compound  space group  case  theory  result
Bi7SbS12  Pm  -  rev-vdW-DF2  volume 24.9 Å³ per atom
NaTaN2  I-42d, No. 122  -  r2SCAN  density 6.17 g/cm³; energy above competing phases 33 meV/atom; cohesive energy 5.74 eV/atom
CuPdPuO6  P-1, No. 2  -  r²SCAN+U  magnetisation 0.22 T
CaCu5-type YFe5  -  -  r2SCAN  net moment 2.02 μB per atom
BaRhIrSi2  I-4m2  -  r2SCAN  colour CIELAB (L*) 71; colour CIELAB (a*) 7; colour CIELAB (b*) 3; colour CIELAB (C*) 8
HfV6P4  P-6m2, No. 187  -  LDA  density of states within about 0.4 eV of the Fermi level 0.879 states/eV per atom
NaErP2S6  P-1, No. 2  -  r2SCAN  shear modulus 17.1 GPa; Young's modulus 43.0 GPa; Poisson ratio 0.26; density 3.30 g/cm³; hydrostatic bulk modulus 29.2 GPa; universal anisotropy index 0.58
K2MnSe2  Ibam, No. 72  -  r²SCAN+rVV10  largest atomic moment 4.16 μB; magnetisation 0.00 T; lead of parallel spins over the best other order -170 meV per magnetic atom
CaCF  C2/m, No. 12  -  r2SCAN  mean electron mass 0.93 electron masses
Pd2As contact on 6H-SiC (000-1)  -  -  r2SCAN  interface energy 0.95 J/m²
CuTi(PO4)2  P21/m, No. 11  (10-1)-oriented surface, top layer 2 O, then O, from the bulk band edges  HSE06  surface electron affinity 4.97 eV
ScPt5  Cmmm  -  r2SCAN  absorption of a small sphere in water (400 to 700 nm) 12 μm²/μm³; absorption of a small sphere in water (700 to 1350 nm) 4.1 μm²/μm³